DFT results

Mo2MnFrO8 (C2/m) | HSE06 | calculated energy gap 3.16 eV
TlAs3O8 (P-3) | r2SCAN shifted to the HSE06 gap | refractive index at 589 nm (E ⊥ c) 1.87 | refractive index n in the crystallographic c direction at λ = 589 nm 1.91
GaIn2Au2 (P21/m) | r2SCAN | DOS at E_F with SOC 0.37 per eV per atom
Im-3m W(110)/Pm-3m ScPt3(110) interface | r2SCAN+rVV10 | work of separation (WoS) 5.26 J/m2 | shortest interfacial contact distance 2.55 Å | Φ(W) − Φ(ScPt3) -0.0253 eV
Mg2ZnN2 (C2/m), (100) surface, 9.3 Å film | MACE-MPA-0 (machine-learned potential) | γ_surf 1.44 J/m2
Ga4InPt3Y2 (P-4m2) | r2SCAN | 4d-projected local density of states at the Fermi level per eV per yttrium atom 0.73 | 5d-projected local density of states at the Fermi level per eV per platinum atom 0.27 | 5s-projected local density of states at the Fermi level per eV per indium atom 0.023 | 5p-projected local density of states at the Fermi level per eV per indium atom 0.25 | 4s-projected local density of states at the Fermi level per eV per gallium atom 0.034 | 4p-projected local density of states at the Fermi level per eV per gallium atom 0.39
ZnAu2SiTe4 (I-4) | HSE06 (remark: without LO-TO splitting) | highest phonon wavenumber at q = 0 (without LO–TO splitting) 341 1/cm
PtK2CsO2 (Pnnm) | r2SCAN+rVV10 shifted to the HSE06 gap | static index of refraction (electronic only) 1.95 | electronic dielectric constant 3.79 | n(589 nm) 1.93 | static electronic birefringence 0.094 | refractive-index anisotropy at 589 nm 0.145 | optical absorption edge at 1 μm⁻¹ (direct transitions only) 1.70 eV
Nb contact to CdZnTe2(110) | r2SCAN | interfacial energy σ 0.71 J/m2
Ta2Hf3C3N2 (I4/mmm) | r2SCAN | wavenumber of the lowest-lying optical phonon at the Brillouin zone centre (negative if imaginary) 92.65 1/cm
CeKGeS4 (P21) | r2SCAN+rVV10 | magnitude of the Ge quadrupole coupling constant 13.3 MHz | frequency of the uppermost Ge NQR line 2.16 MHz
Mg2BaO3 (Cmc21) | HSE06 | heat of formation -2.64 eV/atom
YbMoO4Cl (P-1) | r2SCAN | elastic stiffness C11 99.2 GPa | elastic stiffness C12 68.9 GPa | elastic stiffness C13 36.6 GPa | elastic stiffness C22 133 GPa | elastic stiffness C23 42.7 GPa | elastic stiffness C33 98.2 GPa
NiIr7 (Fm-3m), uniaxially strained by +3% along [110] | OFR2 | electronic DOS in a window of about ±0.2 eV centered on the Fermi energy 1.029 states/eV per atom | spin polarization near the Fermi level -1.60 % | maximum local spin moment 0.968 Bohr magnetons
GaInMg2Li2O6 (C2) | HSE06 | length of lattice vector a 5.146 Å | lattice parameter b 9.068 Å | length of lattice vector c 5.133 Å | calculated density 4.999 g/cm^3 | mean NN distance 2.046 Å | conventional-cell β 107.9 degrees
BiSn2In (R3m) | r2SCAN+rVV10 | DOS at E_F with SOC 0.46 per eV per atom
Co10GeB3 (Fm-3m) | r2SCAN | net magnetic moment μ 0.84 μ_B/atom
Ca2GeSiN4 (I-4), Ca vacancy, site 2c at 0 0.5 0.25, in equilibrium with the phases into which the crystal would decompose | r2SCAN with HSE06 band edges | formation energy ΔE_f with the Fermi level at the center of the bandgap 0.66 eV
amorphous Si64Ti25Al11 oxide | r2SCAN+rVV10 (remark: a learned potential made the glass) | mass density (ρ) 2.483 g/cm^3 | Young's modulus 67.294 GPa | average cation CN 4.174 | bond length (mean) 1.695 Å | formation energy E_f -3.042 eV/atom
Zr2CoZn (P4/mmm) | r2SCAN | absorption cross section per unit volume of a small sphere in water from 400 to 700 nm 13 μm²/μm³ | absorption cross section per unit volume of a small sphere in water from 700 to 1350 nm 5.3 μm²/μm³
PtMn2Ba4O10 (Cmce) | r2SCAN+U | m*_DOS (electrons) 7.0 mₑ | effective density of states for electrons at T = 300 K 4.7e+20 cm^-3 | E(next same-spin CB) − E(lowest CB) 0.00 eV | hole effective mass m_h* 7.1 mₑ | hole density-of-states effective mass 9.9 mₑ | effective density of states in the valence band at 300 K 7.8e+20 cm^-3
SnGa2ZnO6 (R3) | HSE06 | calculated density 6.646 g/cm^3 | mean NN distance 1.952 Å | length of lattice vector a 5.138 Å | length of lattice vector c 13.76 Å | mean distance between the gallium site and the 6 closest atoms 2.018 Å
Sr2SiS4 (Pnma) | r2SCAN shifted to the HSE06 gap | optical absorption edge at 1 μm⁻¹ (direct transitions only) 4.21 eV | calculated offset of the absorption onset above the band gap 0.19 eV | optical absorption edge at 10 μm⁻¹ (direct transitions only) 4.78 eV | optical absorption coefficient for vertical transitions at a wavelength of 589 nm 0.00 per μm | theoretical maximum power conversion efficiency of a 0.5 μm thick solar cell from direct absorption 0.0 %
IrMnHfGe (F-43m) | vdW-DF3-opt1 | shear modulus (VRH average) 71.73 GPa | Young's modulus (Voigt–Reuss–Hill average) 193.8 GPa | elastic tensor component C11 340.2 GPa | elastic tensor component C12 155.7 GPa | elastic tensor component C44 60.56 GPa | ν_VRH 0.351
YSiF7 (P21) | r2SCAN | mean Y on-site force constant 259 N/m | mean Si on-site force constant 621 N/m | mean F on-site force constant 178 N/m
Cu3Pt6WMo2 (Cmmm), +2% (001) biaxial strain, out-of-plane dimension fixed | EAM (force field) | strain energy 14.26 meV atom⁻¹ | average in-plane stress (σ_xx + σ_yy)/2 (tensile > 0) 7.456 GPa
P42/mnm RuO2(100)/P63/mmc Ti2AlC(0001) interface, coincidence cell 2 | r2SCAN+rVV10 | work of separation (WoS) 5.94 J/m2 | shortest interfacial contact distance 1.89 Å | Φ(RuO2) − Φ(Ti2AlC) 0.965 eV
FrSb2S4 (P-1) | r2SCAN+rVV10 shifted to the HSE06 gap | calculated offset of the absorption onset above the band gap 0.47 eV | optical absorption edge at 10 μm⁻¹ (direct transitions only) 2.75 eV | optical absorption coefficient for vertical transitions at a wavelength of 589 nm 0.00 per μm | theoretical maximum power conversion efficiency of a 0.5 μm thick solar cell from direct absorption 11.0 %
Cu2HgSiSe2S2 (Fmm2), interstitial H, in the growth that favours it most | r2SCAN with HSE06 band edges | energy of formation for net charge +1 with the electron chemical potential at the VBM 0.70 eV | energy of formation for net charge -1 with the electron chemical potential at the VBM 2.87 eV
NbHf4ScSi4 (P4/m) | r2SCAN | DOS at E_F with SOC 0.70 per eV per atom | SOC-corrected cohesive energy 6.13 eV/atom
CrPdO2 delafossite | PBEsol | current-weighted electron mean free path at 300 K 37 nm | abs((j_↑ − j_↓)/(j_↑ + j_↓)) 0.0 %
BaUO2(PO4)F (P21/c) | r2SCAN | elastic stiffness C46 6.4 GPa